DFT results

compound  space group  theory  result
LiNbO3-type FeGaO3  R3c  r2SCAN+U  formation energy -1.9 eV per atom
Na2GeSe3  P2_1/c  r2SCAN+rVV10  volume 26 Å³ per atom
TiMoC  R3m  MACE-MPA-0 (machine-learned potential)  lowest optical phonon at the zone centre (negative if imaginary) 152.9 cm⁻¹
PdAsS  Pca21  r²SCAN  density 6.59 g/cm³; energy above competing phases 12 meV/atom; cohesive energy 3.71 eV/atom; states at Fermi level 0.53 per eV per atom